DFT results

Ca2NiCoO6 (P2_1/c) by r2SCAN meta-GGA => volume of the unit cell 200.8 Å³, number of formula units Z 2, volume per atom 10.04 Å³
Sr2ZrTiO6 (I4/m) by CHGNet 0.3.0 (machine-learned potential) => volume of the unit cell 266.1 Å³, number of atoms in the cell 20, volume per atom 13.31 Å³